First-principles data

Ca2Zn4InAl3 (P-4m2) by r²SCAN → unit cell volume 200.7 Å³, number of formula units Z 1
Pb2CdS2Se (P3m1) by PBEsol → unit cell volume (Z = 1) 146.1 Å³
NaN5 (Pmn2_1) by HSE06 → unit cell volume 175.7 Å³, number of formula units Z 2, volume per atom 14.64 Å³
AlIn2GaP4 (P-42m) by PBEsol → unit cell volume (8 atoms) 181.5 Å³
cubic BaZrO3 (Pm-3m) by PBEsol → unit cell volume 73.07 Å³, number of formula units Z 1, volume per atom 14.61 Å³
rock-salt LaN by MACE-MPA-0 (machine-learned potential) → unit cell volume 149.0 Å³, number of atoms in the cell 8
rock-salt PbSe by r²SCAN+rVV10 → unit cell volume (Z = 4) 231.4 Å³
Rb2Co3Ga13 (Pmma) by r²SCAN → unit cell volume (Z = 2) 678.6 Å³